Simulation summary

1. Pd2BiTe3 in P-3m1, #164, P at the Te position (PTe), 1 of 18 replaced: AM05 DOS within ~0.4 eV of E_F 0.487 states/eV per atom
2. BaCaZnP2 in Cmc21, #36, T/K = 300: r2SCAN+rVV10 lattice thermal conductivity along the a axis 3.9 W/m·K, κ_L along b 2.2 W/m·K, LTC along the c-axis 2.6 W/m·K
3. Zr2Cd3 in I4/mmm: r2SCAN density 8.07 g/cm³, formation energy ΔE_cp relative to the most competing phases 2 meV atom⁻¹, crystal binding energy relative to isolated atoms 3.06 eV atom⁻¹, Fermi-level density of states 0.53 per eV per atom
4. HfO2 in Pca21, F on O's site, site 4a at 0.13 0.43 0.36: r2SCAN with HSE06 band edges emission linewidth at 300 K for hole capture by the 0 charge state 0.65 eV
5. Na2PtI6 in R-3, #148: PET-MAD-S 1.6+D3(BJ) (machine-learned potential) mean atomic volume 34.1 Å³ per atom
6. Au2ZnSiS2Te2 in C2, #5: PBEsol wavenumber of the lowest-lying optical phonon at the Brillouin zone centre (negative if imaginary) 35.26 cm⁻¹
7. F-43m BP(110) on P4/nmm TmOI(001): r2SCAN+rVV10 work per unit area to separate the interface into two free surfaces 0.211 J m-2, closest atomic contact across the interface 3.77 Å, interface dipole 0.0993 eV
8. Cs2CuNbS4 in Fddd: r2SCAN+rVV10 average Bader volume of Cs 38.2 Å^3, average Bader volume of Cu 13.8 Å^3, average Bader volume of Nb 14.0 Å^3, average Bader volume of S 34.0 Å^3
9. RbAg2FeV2O8 in P-3: r2SCAN+U compression modulus 96 GPa
10. V4SnC2Sb in P-6m2, #187: r2SCAN L* (CIELAB colour) 76, a* (CIELAB colour) 2, CIE b* 5, C* 5
11. CoPtBe2 in Fm-3m, #225: r2SCAN density of electronic states at ε_F 0.22 per eV per atom
12. Sr2Pd6Sb3 in P-62m, #189: r2SCAN electric field gradient V_zz at Sr 1.54 ×10²¹ V/m², asymmetry parameter η of the Sr EFG tensor 0.00, unsigned quadrupole coupling constant (QCC) of Sr 11.3 MHz, highest pure quadrupole resonance frequency of strontium 1.89 MHz, electric field gradient V_zz at Sb -4.21 ×10²¹ V/m², asymmetry parameter η of the Sb EFG tensor 0.28